RbYSe2O8 (P-3, trigonal) was studied in r2SCAN shifted to the HSE06 gap, where its onset of direct absorption at 1 per μm equals 6.71 eV, its calculated onset above band gap equals 0.50 eV, its onset of direct absorption at 10 per μm equals 7.26 eV, its direct absorption at 589 nm equals 0.00 per μm and its efficiency of an ideal solar cell 0.5 μm thick by direct absorption equals 0.0 %.
Pd3Ba4O9 (P1, triclinic) was studied in r²SCAN, where its electron density of states mass equals 5.0 m_e, its effective density of conduction states at 300 K equals 2.8e+20 per cm³, its distance to the next conduction band equals 0.02 eV, its hole mass equals 10 m_e, its hole density of states mass equals 9.6 m_e and its effective density of valence states at 300 K equals 7.5e+20 per cm³.
In2Al3AsBi4 (R3m, rhombohedral) (same cell size and shape as In2Al3AsSb4) was studied in PBEsol, where its lowest optical phonon at the zone centre (negative if imaginary) equals 14.18 cm⁻¹.
Within r²SCAN, zirconium dissolved at low concentration in CoMnGe (P3m1, trigonal) (remark: it replaces Mn; with a chemical potential of -0.31 eV for the replaced atom) is found to have a heat of solution from its element of -0.86 eV.
alpha-MoO3 (Pnma) (at 600 K) was studied in r2SCAN+rVV10, where its lattice thermal conductivity (b) equals 6.1 W/(m K).
Rb3CoO3 (P63/m) was studied in r2SCAN+U, where its calculated least direct gap equals 2.15 eV.
Within HSE06, TmTl3Se3 (P21/m, monoclinic) (remark: 4f levels left out) is found to have a calculated least direct gap of 2.00 eV, a calculated band gap with spin-orbit coupling of 1.06 eV and a calculated least direct gap with spin-orbit coupling of 1.78 eV.
Within r2SCAN and r2SCAN+rVV10, BaSeF (C2/m, monoclinic) is found to have a highest polar longitudinal frequency of 327 cm-1.
Within r2SCAN+rVV10, a Cmcm VB(010)/F-43m CdSe(110) stack (remark: this method failed a lab check: work of separation) is found to have a work of separation of 2.11 J/m².
orthorhombic VInO4 was studied in AM05, Reuss's bound, as under hydrostatic pressure, where its bulk modulus equals 76 GPa. As measured, VInO4 (Cmcm) has a bulk modulus of 69 GPa (CrVO4-type).
PbSn2Si (I-42d, tetragonal) ([110] axis strained uniaxially by +2%) was studied in PBEsol, where its density of states within about 0.2 eV of the Fermi level equals 0.090 states/eV per atom, its energy relative to the unstrained cell equals 2.384 meV/atom and its uniaxial stress, positive in tension equals 1.187 GPa.
Within r²SCAN, CuTa4Si (I422, tetragonal) is found to have a mean interband ε2 from 800 to 2500 nm of 37.
Within r2SCAN+rVV10, AgIn3Bi2 (Cmcm) is found to have a mean Bader charge (Ag) of -0.23 e, a mean Bader charge (In) of 0.22 e and a mean Bader charge (Bi) of -0.21 e.
Within r²SCAN, Al4RuCa (Pmma, orthorhombic) is found to have a states at the Fermi level of 0.47 per eV per atom.
CaB2GeO6 (R-3, rhombohedral) was studied in MACE-MPA-0 (machine-learned potential), where its bulk modulus equals 124 GPa.
Zn2Mg5La (Immm, orthorhombic) was studied in r²SCAN, where its energy of formation equals -0.18 eV per atom.
CdRh4Fe3 (Im-3m, cubic) (double counting: fixed, bands: r2scan, kelvin: 600) was studied in r2SCAN+DMFT at 600 K with a fixed double counting, paramagnetic, where its paramagnet's gap by DMFT equals 0.0 eV, its paramagnet's largest lasting local moment along one axis by DMFT equals 2.88 μB and its largest instantaneous local moment along one axis by DMFT equals 3.03 μB.
InAgCu3 (Cm, monoclinic) (under 20 GPa pressure) was studied in PBEsol (remark: without LO-TO splitting), where its top optical phonon equals 256 cm⁻¹.
A neutral zinc-site vacancy (VZn) in Zn2Rh3Sr (P6/mmm, hexagonal) (Zn-rich limit) was studied in r²SCAN, where its defect formation energy equals 2.29 eV.
Ta3W (P4/mmm) was studied in r²SCAN, where its plasma energy (a) equals 8.1 eV and its plasma energy (c) equals 8.4 eV.
Within r2SCAN+rVV10 shifted to the HSE06 gap, CsIBr2 (R-3m, rhombohedral) is found to have a calculated onset above band gap of 0.35 eV, an onset of direct absorption at 10 per μm of 3.56 eV, a direct absorption at 589 nm of 0.00 per μm and an efficiency of an ideal solar cell 0.5 μm thick by direct absorption of 1.0 %.
Within r²SCAN, the (110) surface of LiSiB6 (Cmce, orthorhombic) (top layer B, then B and LiSiB4) is found to have a calculated gap at face of 0.00 eV.
Within r²SCAN, Ni6ZnTi (Cmmm, orthorhombic) is found to have a lowest optical phonon at the zone centre (negative if imaginary) of 102.2 cm⁻¹.
BaNi2Co2O8 (Cmcm) (temperature: 300) was studied in Boltzmann equation in PET-MAD, on a structure that the potential relaxed and DFT didn't, where its share of the lattice thermal conductivity that is tunnelling between modes at 300 K by the Boltzmann equation in a learned potential equals 3.79 %, its share of the heat-carrying phonons' scattering that is by four-phonon collisions at 300 K by the Boltzmann equation in a learned potential equals 3.9 %, its free path beyond which half of the heat is carried at 300 K by the Boltzmann equation in a learned potential equals 27.8 nm, its lattice thermal conductivity along a at 300 K by the Boltzmann equation in a learned potential equals 30.71 W/(m K), its lattice thermal conductivity along b at 300 K by the Boltzmann equation in a learned potential equals 27.65 W/(m K) and its lattice thermal conductivity along c at 300 K by the Boltzmann equation in a learned potential equals 4.79 W/(m K).